First-principles data

r2SCAN with HSE06 band edges gives a Tm-on-Mg substitution in MgO (remark: further charges may be stable) a unpaired electrons outside 4f shells (charge +1) of 0.00 and a unpaired electrons outside 4f shells (charge 0) of 1. r2SCAN with HSE06 band edges predicts that an Er-on-Ca substitution in Al₂Ca₂Hf₂O₉ (space group Pbcn, orthorhombic) has a unpaired electrons outside 4f shells (charge +1) of 0.00, a unpaired electrons outside 4f shells (charge 0) of 1 and a unpaired electrons outside 4f shells (charge -1) of 0.00. r2SCAN with HSE06 band edges predicts that Pm on Ca's site in CaSnO3 (space group R-3) (remark: further charges may be stable) has a unpaired electrons outside 4f shells (charge +1) of 0.00 and a unpaired electrons outside 4f shells (charge 0) of 1. r2SCAN+rVV10 with HSE06 band edges predicts that a Sm-on-K substitution in CsK₂Sb (space group Fm3̄m, cubic) (remark: further charges may be stable) has a unpaired electrons outside 4f shells (charge +2) of 0.00 and a unpaired electrons outside 4f shells (charge +1) of 1. r2SCAN with HSE06 band edges gives a Ho-on-Cu substitution in ordered CuBSe₀.₅S₁.₅ (space group C2, monoclinic) (remark: further charges may be stable) a unpaired electrons outside 4f shells (charge +2) of 0.00, a unpaired electrons outside 4f shells (charge +1) of 1, a unpaired electrons outside 4f shells (charge 0) of 0.00 and a unpaired electrons outside 4f shells (charge -2) of 0.00. r2SCAN with HSE06 band edges gives a Pr monovacancy in Ga₂O₉Pr₄ (space group P2₁/c, monoclinic) (site 4e at 0.17 0.62 0.57) (remark: further charges may be stable) a unpaired electrons outside 4f shells (charge +2) of 1, a unpaired electrons outside 4f shells (charge +1) of 0.00, a unpaired electrons outside 4f shells (charge 0) of 1, a unpaired electrons outside 4f shells (charge -1) of 0.00 and a unpaired electrons outside 4f shells (charge -3) of 0.00.